Calculated properties

With r²SCAN+rVV10, we obtain for CdPb<sub>2</sub>O<sub>2</sub>IBr [No. 8] a V<sub>zz</sub> at the Br nucleus of -5.82 ×10²¹ V/m², a η<sub>Q</sub>(Br) of 0.98, a magnitude of the Br quadrupole coupling constant of 43.4 MHz and a highest zero-field quadrupole resonance frequency of the Br nuclei of 24.9 MHz.
With r²SCAN, we obtain for WAg<sub>3</sub>O<sub>3</sub>F<sub>3</sub> [No. 146] a V<sub>zz</sub> at the F nucleus of 7.30 ×10²¹ V/m² and a η<sub>Q</sub>(F) of 0.44.
With r²SCAN, we obtain for GaFeSc [No. 74] a V<sub>zz</sub> at the Sc nucleus of 1.16 ×10²¹ V/m², a η<sub>Q</sub>(Sc) of 0.60, a magnitude of the Sc quadrupole coupling constant of 6.19 MHz, a highest zero-field quadrupole resonance frequency of the Sc nuclei of 1.28 MHz, a V<sub>zz</sub> at the Fe nucleus of -4.52 ×10²¹ V/m² and a η<sub>Q</sub>(Fe) of 0.30.
With r²SCAN+U, we obtain for CuZn2TeO6 [P21/c] a V<sub>zz</sub> at the Cu nucleus of -12.3 ×10²¹ V/m², a η<sub>Q</sub>(Cu) of 0.09, a magnitude of the Cu quadrupole coupling constant of 65.4 MHz, a highest zero-field quadrupole resonance frequency of the Cu nuclei of 32.7 MHz, a V<sub>zz</sub> at the Zn nucleus of -3.74 ×10²¹ V/m² and a η<sub>Q</sub>(Zn) of 0.58.
With r²SCAN, we obtain for NiBiIO<sub>6</sub> [No. 163] a V<sub>zz</sub> at the Bi nucleus of -9.49 ×10²¹ V/m², a η<sub>Q</sub>(Bi) of 0.01, a magnitude of the Bi quadrupole coupling constant of 96.8 MHz, a highest zero-field quadrupole resonance frequency of the Bi nuclei of 16.1 MHz, a V<sub>zz</sub> at the Ni nucleus of 0.45 ×10²¹ V/m² and a η<sub>Q</sub>(Ni) of 0.04.
Calculations on Ru<sub>4</sub>Bi<sub>3</sub>CaO<sub>14</sub> [No. 5] with r²SCAN yield a V<sub>zz</sub> at the Ca nucleus of -7.01 ×10²¹ V/m², a η<sub>Q</sub>(Ca) of 0.17, a magnitude of the Ca quadrupole coupling constant of 6.92 MHz and a highest zero-field quadrupole resonance frequency of the Ca nuclei of 1.48 MHz.
With r²SCAN, we obtain for Sn<sub>5</sub>Ca<sub>4</sub>Ge<sub>2</sub> [No. 10] a V<sub>zz</sub> at the Ge nucleus of -10.3 ×10²¹ V/m², a η<sub>Q</sub>(Ge) of 0.24, a magnitude of the Ge quadrupole coupling constant of 48.9 MHz and a highest zero-field quadrupole resonance frequency of the Ge nuclei of 8.11 MHz.
Calculations on SnSc<sub>3</sub>N [No. 221] with r²SCAN yield a V<sub>zz</sub> at the Sc nucleus of -7.93 ×10²¹ V/m², a η<sub>Q</sub>(Sc) of 0.00, a magnitude of the Sc quadrupole coupling constant of 42.2 MHz, a highest zero-field quadrupole resonance frequency of the Sc nuclei of 9.04 MHz, a V<sub>zz</sub> at the Sn nucleus of 0.00 ×10²¹ V/m² and a V<sub>zz</sub> at the N nucleus of 0.00 ×10²¹ V/m².
With r²SCAN, we obtain for Sc3HfC2Se2 [P3m1] a V<sub>zz</sub> at the Hf nucleus of 4.66 ×10²¹ V/m², a η<sub>Q</sub>(Hf) of 0.00, a magnitude of the Hf quadrupole coupling constant of 380 MHz and a highest zero-field quadrupole resonance frequency of the Hf nuclei of 81.4 MHz.
Calculations on Ga<sub>3</sub>Ni<sub>4</sub>Sr<sub>2</sub>Ge [No. 115] with r²SCAN yield a V<sub>zz</sub> at the Sr nucleus of -0.47 ×10²¹ V/m², a η<sub>Q</sub>(Sr) of 0.87, a magnitude of the Sr quadrupole coupling constant of 3.49 MHz, a highest zero-field quadrupole resonance frequency of the Sr nuclei of 0.544 MHz, a V<sub>zz</sub> at the Ge nucleus of -6.19 ×10²¹ V/m² and a η<sub>Q</sub>(Ge) of 0.00.
Calculations on AlIr<sub>2</sub>YCa [No. 44] with r²SCAN yield a V<sub>zz</sub> at the Ca nucleus of -3.31 ×10²¹ V/m², a η<sub>Q</sub>(Ca) of 0.20, a magnitude of the Ca quadrupole coupling constant of 3.27 MHz, a highest zero-field quadrupole resonance frequency of the Ca nuclei of 0.697 MHz, a V<sub>zz</sub> at the Y nucleus of -8.10 ×10²¹ V/m² and a η<sub>Q</sub>(Y) of 0.65.
With r²SCAN, we obtain for ordered SrAu<sub>3</sub>Sn<sub>0.5</sub>Si<sub>0.5</sub> [No. 59] a V<sub>zz</sub> at the Si nucleus of -1.06 ×10²¹ V/m².
Calculations on C16H16BFeP [P-1] with r²SCAN+rVV10 yield a V<sub>zz</sub> at the P nucleus of -9.91 ×10²¹ V/m² and a η<sub>Q</sub>(P) of 0.22.
Calculations on AmRhSr<sub>3</sub>O<sub>6</sub> [No. 167] with r²SCAN yield a V<sub>zz</sub> at the O nucleus of 8.69 ×10²¹ V/m², a η<sub>Q</sub>(O) of 0.17, a magnitude of the O quadrupole coupling constant of 5.38 MHz and a highest zero-field quadrupole resonance frequency of the O nuclei of 1.60 MHz.
Calculations on Ti<sub>2</sub>NpLiO<sub>8</sub> [No. 12] with r²SCAN yield a V<sub>zz</sub> at the Li nucleus of 0.136 ×10²¹ V/m², a η<sub>Q</sub>(Li) of 0.51, a magnitude of the Li quadrupole coupling constant of 0.131 MHz, a highest zero-field quadrupole resonance frequency of the Li nuclei of 0.068 MHz, a V<sub>zz</sub> at the Np nucleus of 94.2 ×10²¹ V/m² and a η<sub>Q</sub>(Np) of 0.08.
With r²SCAN, we obtain for YPd2Au3 [Imm2] a V<sub>zz</sub> at the Y nucleus of 0.86 ×10²¹ V/m², a η<sub>Q</sub>(Y) of 0.55, a V<sub>zz</sub> at the Pd nucleus of -10.2 ×10²¹ V/m², a η<sub>Q</sub>(Pd) of 0.02, a magnitude of the Pd quadrupole coupling constant of 163 MHz and a highest zero-field quadrupole resonance frequency of the Pd nuclei of 48.8 MHz.
Calculations on AuTlCl<sub>3</sub> [No. 12] with r²SCAN+rVV10 yield a V<sub>zz</sub> at the Tl nucleus of -3.50 ×10²¹ V/m².
Calculations on ZnHg<sub>2</sub>Tl<sub>3</sub>F<sub>9</sub> [No. 164] with r²SCAN yield a V<sub>zz</sub> at the Zn nucleus of 0.087 ×10²¹ V/m², a η<sub>Q</sub>(Zn) of 0.00, a magnitude of the Zn quadrupole coupling constant of 0.255 MHz and a highest zero-field quadrupole resonance frequency of the Zn nuclei of 0.077 MHz.
Calculations on CoLaBN [No. 129] with r²SCAN yield a V<sub>zz</sub> at the N nucleus of 0.23 ×10²¹ V/m², a η<sub>Q</sub>(N) of 0.00, a magnitude of the N quadrupole coupling constant of 0.115 MHz and a highest zero-field quadrupole resonance frequency of the N nuclei of 0.087 MHz.
With r²SCAN, we obtain for AuPt<sub>6</sub>Fe<sub>2</sub> [No. 12] a V<sub>zz</sub> at the Fe nucleus of -1.55 ×10²¹ V/m² and a η<sub>Q</sub>(Fe) of 0.02.
With r²SCAN, we obtain for Co<sub>4</sub>Ti<sub>2</sub>HfAs<sub>4</sub> [No. 6] a V<sub>zz</sub> at the Hf nucleus of -14.6 ×10²¹ V/m², a η<sub>Q</sub>(Hf) of 0.74, a magnitude of the Hf quadrupole coupling constant of 1193 MHz and a highest zero-field quadrupole resonance frequency of the Hf nuclei of 241 MHz.
Calculations on ZnFe<sub>2</sub>Ti [No. 123] with r²SCAN yield a V<sub>zz</sub> at the Ti nucleus of -1.51 ×10²¹ V/m², a η<sub>Q</sub>(Ti) of 0.00, a magnitude of the Ti quadrupole coupling constant of 9.02 MHz, a highest zero-field quadrupole resonance frequency of the Ti nuclei of 1.93 MHz, a V<sub>zz</sub> at the Fe nucleus of -3.18 ×10²¹ V/m² and a η<sub>Q</sub>(Fe) of 0.02.
With r²SCAN, we obtain for Eu2Pt3Si5 [Ibam] a V<sub>zz</sub> at the Eu nucleus of 5.83 ×10²¹ V/m², a η<sub>Q</sub>(Eu) of 0.96, a magnitude of the Eu quadrupole coupling constant of 127 MHz and a highest zero-field quadrupole resonance frequency of the Eu nuclei of 33.9 MHz.
With r²SCAN+rVV10, we obtain for ZnYCsTe<sub>3</sub> [No. 63] a V<sub>zz</sub> at the Zn nucleus of -2.71 ×10²¹ V/m², a η<sub>Q</sub>(Zn) of 0.53, a magnitude of the Zn quadrupole coupling constant of 8.00 MHz and a highest zero-field quadrupole resonance frequency of the Zn nuclei of 2.29 MHz.
Calculations on InBa<sub>2</sub> [No. 62] with r²SCAN yield a V<sub>zz</sub> at the In nucleus of 5.87 ×10²¹ V/m², a η<sub>Q</sub>(In) of 0.75, a magnitude of the In quadrupole coupling constant of 110 MHz and a highest zero-field quadrupole resonance frequency of the In nuclei of 17.4 MHz.
With r²SCAN, we obtain for K<sub>3</sub>Sb<sub>2</sub>N<sub>2</sub>O<sub>6</sub>F<sub>7</sub> [No. 12] a V<sub>zz</sub> at the Sb nucleus of -36.2 ×10²¹ V/m², a η<sub>Q</sub>(Sb) of 0.12, a magnitude of the Sb quadrupole coupling constant of 475 MHz, a highest zero-field quadrupole resonance frequency of the Sb nuclei of 142 MHz, a V<sub>zz</sub> at the N nucleus of 0.22 ×10²¹ V/m² and a η<sub>Q</sub>(N) of 0.64.
With r²SCAN+rVV10, we obtain for C<sub>12</sub>H<sub>32</sub>Br<sub>2</sub>NiO<sub>4</sub>S<sub>6</sub> [No. 2] a V<sub>zz</sub> at the Ni nucleus of -1.78 ×10²¹ V/m², a η<sub>Q</sub>(Ni) of 0.79, a magnitude of the Ni quadrupole coupling constant of 6.97 MHz, a highest zero-field quadrupole resonance frequency of the Ni nuclei of 3.83 MHz, a V<sub>zz</sub> at the Br nucleus of -4.62 ×10²¹ V/m² and a η<sub>Q</sub>(Br) of 0.65.
With r²SCAN, we obtain for Na2CdGeF8 [Cmmm] a V<sub>zz</sub> at the Na nucleus of 0.53 ×10²¹ V/m², a η<sub>Q</sub>(Na) of 0.65, a magnitude of the Na quadrupole coupling constant of 1.33 MHz, a highest zero-field quadrupole resonance frequency of the Na nuclei of 0.709 MHz, a V<sub>zz</sub> at the Cd nucleus of -22.9 ×10²¹ V/m² and a η<sub>Q</sub>(Cd) of 0.59.
Calculations on C<sub>14</sub>H<sub>14</sub>INO [No. 4] with r²SCAN+rVV10 yield a V<sub>zz</sub> at the O nucleus of -17.5 ×10²¹ V/m², a η<sub>Q</sub>(O) of 0.31, a magnitude of the O quadrupole coupling constant of 10.8 MHz, a highest zero-field quadrupole resonance frequency of the O nuclei of 3.19 MHz, a V<sub>zz</sub> at the N nucleus of -5.87 ×10²¹ V/m² and a η<sub>Q</sub>(N) of 0.37.
With r²SCAN, we obtain for Al<sub>2</sub>Zr<sub>5</sub>Te<sub>2</sub> [No. 64] a V<sub>zz</sub> at the Al nucleus of 0.60 ×10²¹ V/m², a η<sub>Q</sub>(Al) of 0.43, a magnitude of the Al quadrupole coupling constant of 2.13 MHz, a highest zero-field quadrupole resonance frequency of the Al nuclei of 0.617 MHz, a V<sub>zz</sub> at the Te nucleus of -1.88 ×10²¹ V/m² and a η<sub>Q</sub>(Te) of 0.04.
With r²SCAN, we obtain for Sn<sub>3</sub>PtIrRhLa<sub>3</sub> [No. 174] a V<sub>zz</sub> at the La nucleus of -8.56 ×10²¹ V/m², a η<sub>Q</sub>(La) of 0.62, a magnitude of the La quadrupole coupling constant of 42.6 MHz, a highest zero-field quadrupole resonance frequency of the La nuclei of 8.76 MHz, a V<sub>zz</sub> at the Rh nucleus of 1.46 ×10²¹ V/m² and a η<sub>Q</sub>(Rh) of 0.00.
Calculations on Al<sub>3</sub>Ir<sub>2</sub>NiTi<sub>2</sub>Zr [No. 38] with r²SCAN yield a V<sub>zz</sub> at the Zr nucleus of 6.07 ×10²¹ V/m², a η<sub>Q</sub>(Zr) of 0.64, a magnitude of the Zr quadrupole coupling constant of 25.8 MHz, a highest zero-field quadrupole resonance frequency of the Zr nuclei of 7.25 MHz, a V<sub>zz</sub> at the Ti nucleus of 3.70 ×10²¹ V/m² and a η<sub>Q</sub>(Ti) of 0.31.